When TiAu2Zn3 (C2/m, monoclinic) is calculated with r²SCAN, the absolute local spin moment on Ti including SOC is 0.75 μ_B.
We ran r²SCAN on Eu5Sn3S12 (Pmc21, orthorhombic) and found that its absolute local spin moment on Eu including SOC is 6.54 μ_B and its total ms (with SOC) is 32.89 μB per formula unit.
We ran r²SCAN+rVV10 on Y6MnSb2 (P-62m, hexagonal) and found that its absolute local spin moment on Y including SOC is 0.38 μ_B, its absolute local spin moment on Mn including SOC is 3.85 μ_B and its total ms (with SOC) is 1.37 μB per formula unit.
When MnPtZn2 (Fm-3m, cubic) is calculated with r²SCAN, the absolute local spin moment on Mn including SOC is 3.91 μ_B and the total ms (with SOC) is 3.89 μB per formula unit.
We ran r²SCAN+U on KPaVO4 (Imma, orthorhombic) and found that its absolute local spin moment on V including SOC is 2.22 μ_B.
When K2BiNpS4 (P2/m, monoclinic) is calculated with r²SCAN+rVV10, the absolute local spin moment on Np including SOC is 3.51 μ_B.
When AgRe2O8 (P-1, triclinic) is calculated with r²SCAN+rVV10, the absolute local spin moment on Ag including SOC is 0.50 μ_B and the total ms (with SOC) is 0.99 μB per formula unit.
When Ce2Re3Si5 (P4/mnc, tetragonal) is calculated with r²SCAN, the absolute local spin moment on Ce including SOC is 0.28 μ_B.
We ran r²SCAN on Ta6MoCr (I4/mmm, tetragonal) and found that its absolute local spin moment on Cr including SOC is 1.53 μ_B and its total ms (with SOC) is 1.36 μB per formula unit.
When Ni6Pd5Pt (Immm, orthorhombic) is calculated with r²SCAN, the absolute local spin moment on Ni including SOC is 0.95 μ_B, the absolute local spin moment on Pd including SOC is 0.33 μ_B, the absolute local spin moment on Pt including SOC is 0.42 μ_B and the total ms (with SOC) is 7.25 μB per formula unit.